Calculations on the point defect Sb_S (site 1 of 3) in gamma-lithium orthothiophosphate (substitution level 1/16) with HSE06 (remark: doubtful) yield a largest on-site spin moment of 0.311 μ_B. Calculations on CuCoRhF₆ (P312) (uud spin arrangement) with r2SCAN yield a largest on-site spin moment of 2.673 μ_B. With HSE06, we obtain for the (1 1 0) Cs₂NaTiF₆ surface (Fm3̄m) (thickness t = 9.3 Å) a largest on-site spin moment of 0.774 μ_B. Calculations on Li2MnAs2O7 (C2/c) with PBE+U yield a largest on-site spin moment of 4.610 μ_B. With rVV10, we obtain for manganese molybdate (C2/c) (fixed CuMoO₄ cell) a largest on-site spin moment of 3.909 μ_B. With PBEsol, we obtain for NdSb2O4I (P4/mmm) a largest on-site spin moment of 2.809 μ_B. With LDA+U, we obtain for the (0 1 0) TiVO₄ surface (Imm2) (thickness t = 7.5 Å) a largest on-site spin moment of 0.804 μ_B. Calculations on CrSCl (P3m1) with rev-vdW-DF2+SOC yield a largest on-site spin moment of 2.913 μ_B and a largest single-atom μ_orb (magnitude) of 0.018 μ_B. With MGGAC, we obtain for Li2CrBr4 (C2/m) a largest on-site spin moment of 3.796 μ_B. With HSEsol, we obtain for TmTlTe2 (R-3m) (remark: not the ground state) a largest on-site spin moment of 1.966 μ_B. With r²SCAN+D3(BJ), we obtain for V₈O₁₉N (P1) a largest on-site spin moment of 0.627 μ_B. With HSE06, we obtain for Cu₂CrGaO₄ (P3̄m1) (parallel spin alignment) a largest on-site spin moment of 2.895 μ_B. With HSE06+D3, we obtain for CuAs₂O₆ (P1̄) (under uniaxial strain of -2.4% in the [010] direction) a largest on-site spin moment of 0.723 μ_B, a strain energy per atom of 4.154 meV per atom and a σ (uniaxial, tension positive) of -3.778 GPa. With HSE06, we obtain for MnTi₂Se₄ (C2/m) (uud spin arrangement) a largest on-site spin moment of 4.277 μ_B. With mTASK, we obtain for rhombohedral BFO ((112̄0) in-plane biaxial strain of +1%) a largest on-site spin moment of 4.181 μ_B. Experimentally, unstrained BiFeO3 (R3c) has an ordered moment of 3.75 μB (for Fe). Calculations on the (11-20) surface of PbMn2Cl6 (P-31m) (9.7 Å film) with r²SCAN+rVV10 yield a largest on-site spin moment of 4.574 μ_B.